r²SCAN+rVV10 run on tetragonal Cs2NpO4 (I4/mmm) (remark: without scattering by spins) finished: r2SCAN phonon thermal conductivity in the a direction at 300 K from Boltzmann transport theory = 6.14 W/(m·K), r2SCAN lattice thermal conductivity κL in the b direction at 300 K from the phonon Boltzmann equation = 6.14 W/(m·K), κph ∥ c (300 K, BTE, r2SCAN) = 1.51 W/(m·K), mean κ_lat at 300 K with no phonon–isotope scattering (r2SCAN phonon BTE) = 4.61 W/(m·K), phonon thermal conductivity κph in the direction where it is highest, from the Boltzmann equation with r2SCAN at 300 K = 6.14 W/(m·K)